First-principles data

actinium tribromide [R3̄c]
functional: r²SCAN, averaged at 300 K, over all directions
average hole effective mass: 5.32 mₑ